NaPdSn (Pnma) was studied in a learned potential, quasi-harmonic to first order, at constant pressure, on a structure that the potential relaxed and DFT didn't, where its molar heat capacity C_p at room temperature using a machine-learning force field equals 73.5 J/(mol K).
Within PET-OMat, quasi-harmonic to first order, at constant pressure (on a structure that the potential relaxed and DFT didn't), InVF6 (Imma) is found to have a molar heat capacity C_p at room temperature using a machine-learning force field of 169.6 J/(mol K).